Calculated properties

La2Mg2Zn15 in R-3m
functional: DFT-r2SCAN
number of electrons per f.u. not assigned to any atom: 0.06

Y8C4O3 in C2/m
functional: DFT-r2SCAN
number of electrons per f.u. not assigned to any atom: 0.60

Sc5Sn2Sb in I4/mcm
functional: DFT-r2SCAN
number of electrons per f.u. not assigned to any atom: 0.32

Ba5Sn2 in C2/c
functional: DFT-r2SCAN
number of electrons per f.u. not assigned to any atom: 0.37

Tm6Mn23 in Fm-3m
functional: DFT-r2SCAN
number of electrons per f.u. not assigned to any atom: 0.04

Zr3N in Cmme
functional: DFT-r2SCAN
number of electrons per f.u. not assigned to any atom: 0.11

Cs3Rb3AlF8 in R-3m
functional: DFT-r2SCAN
number of electrons per f.u. not assigned to any atom: 0.46

La12Ru6Bi in Im-3
functional: DFT-r2SCAN
number of electrons per f.u. not assigned to any atom: 0.57

Zr4Ag5 in I4/mmm
functional: DFT-r2SCAN
number of electrons per f.u. not assigned to any atom: 0.24

Li13Cd3 in Amm2
functional: DFT-r2SCAN
number of electrons per f.u. not assigned to any atom: 0.90

MgHfZr in P4/nmm
functional: DFT-r2SCAN
number of electrons per f.u. not assigned to any atom: 0.03

YSc5Mg4 in P4/mmm
functional: DFT-r2SCAN
number of electrons per f.u. not assigned to any atom: 0.20

Ba2SrSn2 in P4/mbm
functional: DFT-r2SCAN
number of electrons per f.u. not assigned to any atom: 0.15

Ba6Si2O in P21/c
functional: DFT-r2SCAN
number of electrons per f.u. not assigned to any atom: 0.53